Computed values

formula	space group	case	method	result
BeTe	F-43m	+0.75% uniaxial strain along [001]	MACE-MPA-0 (machine-learned potential)	E_strain 0.264 meV per atom; uniaxial tensile stress (negative in compression) 0.492 GPa
ordered Hf0.25Zr0.75O2	I-42m, #121	-0.75% (100) biaxial strain	PET-OMat-S (machine-learned potential)	E_strain 1.512 meV per atom; average in-plane stress (tensile positive) -2.873 GPa
Ti2CrN3	I4/mmm	-2.25% biaxial strain in the (001) plane	MACE-MPA-0 (machine-learned potential)	E_strain 20.43 meV per atom; average in-plane stress (tensile positive) -17.37 GPa